Simulation summary

HSE06 predicts that HoRa₂SbO₆ (#225) (remark: 4f levels left out) has a calculated Eg^dir of 5.21 eV.
r2SCAN+U predicts that URb₂Br₆ (#14) has a calculated Eg^dir of 1.78 eV and a calculated band gap with SOC of 1.62 eV.